Calculations on BaSrIn2Sn2 (P6_3/mmc, #194) with r²SCAN yield a unit-cell volume of 401.8 Å³, a number of formula units Z of 2 and a volume per atom of 33.48 Å³.
With SevenNet-0+D3(BJ) (machine-learned potential), we obtain for rutile TiO2 (P42/mnm) a unit-cell volume of 63.03 Å³, a number of formula units Z of 2 and a volume per atom of 10.51 Å³.
With PBEsol+D3(BJ), we obtain for LaCuO2 (P6_3/mmc, #194) a unit-cell volume of 138.7 Å³, a number of formula units Z of 2 and a volume per atom of 17.34 Å³.
Calculations on CsBaBi2 (Pmmm) with r²SCAN yield a unit-cell volume of 181.8 Å³, a number of formula units Z of 1 and a volume per atom of 45.45 Å³.
With r²SCAN, we obtain for La2Pt8Cu2Al3Ga (Pm) a unit-cell volume of 278.1 Å³ and a number of formula units Z of 1.
Calculations on SnSi9C2 (Cm) with PET-OMat-S (machine-learned potential) yield a unit-cell volume (24 atoms) of 420.7 Å³.
With GGA-PBE, we obtain for Ge(TeO3)2 (P2_1, #4) a unit-cell volume of 272.0 Å³ and a number of atoms in the cell of 18.
Calculations on Nb4NiGa (P4/mcc, #124) with r²SCAN yield a unit-cell volume (12 atoms) of 196.2 Å³.
Calculations on BiBO3 (R-3c, #167) with r²SCAN yield a unit-cell volume (hexagonal axes) of 391.2 Å³ and a number of formula units Z of 6.
With r²SCAN, we obtain for InZrF7 (P4_2nm, #102) a unit-cell volume (18 atoms) of 258.8 Å³ and a volume per atom of 14.38 Å³.
With rigid-ion Morse (force field), we obtain for Zr2GeSiO8 (I-4, #82) a unit-cell volume of 246.0 Å³ and a number of formula units Z of 2.
Calculations on hexagonal close-packed Rh with MEAM (force field) yield a unit-cell volume of 27.46 Å³ and a number of atoms in the cell of 2.
With Stillinger-Weber (force field), we obtain for Cd6STe5 (C222) a unit-cell volume of 775.5 Å³ and a number of formula units Z of 2.
Calculations on CsLiMgS2 (I-4m2, #119) with r²SCAN yield a unit-cell volume (Z = 2) of 249.0 Å³.
Calculations on Fe7Ni2 (P-3m1, #164) with MEAM (force field) yield a unit-cell volume (9 atoms) of 105.1 Å³ and a volume per atom of 11.68 Å³.
With r²SCAN, we obtain for SrTiO3 (R3c, #161) a unit-cell volume (hexagonal axes) of 358.8 Å³ and a number of atoms in the cell of 30.